{"compound": "rhombohedral ZnMnO3", "space_group": "#148", "method": "r²SCAN", "calculated density [g/cm³]": 5.75, "formation energy ΔEcp relative to the most competing phases [meV per atom]": 8, "cohesive energy (E_coh) [eV/atom]": 4.53}
{"compound": "beta-gallium mononitride", "method": "PBEsol, with HSE06's band energies", "ρ_acoustic/ρ_total for holes, to the nearest 5% [%]": 45, "momentum scattering time of holes [fs]": 55, "full-matrix-element hole mobility along the axis where it is largest [cm2/V·s]": 98, "magnitude of the Seebeck coefficient at a hole concentration of 10¹⁸ cm⁻³ in that model [uV/K]": 580, "HSE06 valence-band density-of-states mass [m_0]": 2.44, "hole weighted mobility μw (mobility × DOS mass^(3/2)) [cm2/V·s]": 370}
{"compound": "cubic Ba4AgBi3O12", "space_group": "#229", "method": "r²SCAN", "average volume per atom [Å^3/atom]": 16}
{"compound": "amorphous Zn58Sn30Ga12 oxide", "method": "r2SCAN+rVV10", "remark": "a learned potential made the glass", "vibrational specific heat (harmonic, T = 500 K) [J g⁻¹ K⁻¹]": 0.513, "vibrational specific heat (harmonic, T = 600 K) [J g⁻¹ K⁻¹]": 0.528}
{"compound": "orthorhombic diiron nickel tetraoxide", "space_group": "#24", "method": "the RPA on the spins' coupling (on r2SCAN+U's orbitals)", "RPA energy difference ΔE = E(AFM) − E(FM) [meV per magnetic atom]": -190}
{"compound": "trigonal BiScTeO6", "space_group": "#163", "method": "r²SCAN", "per-atom electron population of the occupied Bi(6s) states": 1.9, "centroid of the occupied Bi 6s PDOS (E_VBM = 0) [eV]": -8.37, "per-atom electron population of the occupied Bi(6p) states": 1.2, "centroid of the occupied Bi 6p PDOS (E_VBM = 0) [eV]": -4.33, "per-atom electron population of the occupied Sc(3d) states": 1.1, "centroid of the occupied Sc 3d PDOS (E_VBM = 0) [eV]": -3.26}
{"compound": "tetragonal xenon(II) fluoride", "space_group": "#139", "system": "under an applied pressure of 4 GPa", "method": "HSE06+D3", "computed VBM–CBM gap [eV]": 4.1}
{"compound": "SnGeAsP", "space_group": "P3m1", "method": "r2SCAN+rVV10", "modulus of elasticity in shear [GPa]": 32.7, "tensile modulus [GPa]": 79.3, "Poisson's ratio ν": 0.21, "calculated density [g/cm³]": 5.19, "bulk modulus B [GPa]": 43.2, "universal anisotropy": 1.0}